Computed values

Calculations on Sr2MgTeO6 [R-3] with r2SCAN meta-GGA yield a magnetic moment of 0.00 μB/formula unit.
With r2SCAN meta-GGA, we obtain for Ti8C3N4 [C2/m] a total magnetic moment per formula unit of 0.00 μB.
Calculations on NaAgI2 [P4/mmm] with r2SCAN+rVV10 yield a total magnetic moment of 0.00 μB per formula unit.
With r2SCAN meta-GGA, we obtain for CeOs2B2 [Fddd] (remark: the magnetic order is undecided) a magnetic moment of 0.47 μB/formula unit.
Calculations on EuPt2S3 [P41212] with PBE+U (remark: another spin order may be lower) yield a magnetic moment of 7.00 μB/formula unit.
With r2SCAN+rVV10, we obtain for CsFeCu3As2 [P21/m] (remark: the magnetic order is undecided) a total magnetic moment of 0.00 μB/formula unit.
Calculations on KBa3CdAsS3 [R3m] with r2SCAN meta-GGA yield a net moment of 0.00 μB/formula unit.
With r2SCAN meta-GGA, we obtain for ZnBeSe2 [I-42d] a net magnetic moment of 0.00 μB/formula unit.
With r2SCAN meta-GGA, we obtain for CoNi5 [P4/mmm] a magnetic moment of 5.47 μB/formula unit.
With HSE06 hybrid DFT, we obtain for CaSi2O5 [Pbam] a net moment per formula unit of 0.00 μB.
Calculations on Fe3Rh [R-3m] with WC yield a total magnetic moment of 8.26 μB/formula unit.
Calculations on PaO2I [Cmcm] with r2SCAN+rVV10 yield a magnetic moment of 0.00 μB per formula unit.